Calculated properties

* RbScTe2 (P63/mmc): DFT-LDA atomic volume 32 Å^3/atom
* Sr₅Bi₂Te₂S₆ (P3̄m1): r2SCAN + SOC (remark: The undoped crystal's own electrons and holes change the coefficient by 10 μV/K or more up to 10¹⁸ per cm³ at 600 K and up to 10¹⁹ at 900 K, and the second set's often at heavier doping and lower temperature too. Those values, of which some even have their sign reversed, hang on the gap, and on giving electrons and holes the same relaxation time. r2SCAN usually makes a gap too narrow. HSE06 gives these bands a gap of 0.61 eV) intrinsic Seebeck coefficient at room temperature with DOS scattering -726 μV/K, intrinsic Seebeck coefficient at 600 K with DOS scattering -405 μV/K, intrinsic Seebeck coefficient at 900 K with DOS scattering -280 μV/K
* Pd₅Sn (C2/m), ε_biax = +3% in the (010) plane: r²SCAN DOS near EF (about ±0.2 eV) 0.648 states/eV per atom, total energy per atom referenced to zero strain 11.14 meV per atom, average in-plane stress (tensile positive) 3.231 GPa
* C₆H₁₂N₂O₈S₃Zn (P2₁): r2SCAN+rVV10 K0 23 GPa
* Mg₃Rh₂Cu (Cmmm): r²SCAN DOS at EF 0.19 per eV per atom
* monoclinic HfO₂ (P2₁/c), Zr_Hf–C_O complex: PBE0 transition level ε(4+/3+) measured from the VBM 2.99 eV, transition level ε(3+/+) measured from the VBM 3.22 eV, transition level ε(+/2-) measured from the VBM 3.36 eV
* CdTe(110) with a CuInSe₂(110) overlayer: r2SCAN+rVV10 with HSE06 band edges hole barrier from CuInSe₂ into CdTe 0.303 eV, electron barrier from CdTe into CuInSe₂ -0.247 eV
* MgCdGe₂As₄ (I4̄), Va_Ge defect, Wyckoff 2d, x = 0, y = 0.5, z = 0.75: r2SCAN+rVV10 with HSE06 band edges (remark: further charges may be stable) 300 K emission peak width (FWHM) for capture of a CBM electron by the +2 charge state 0.36 eV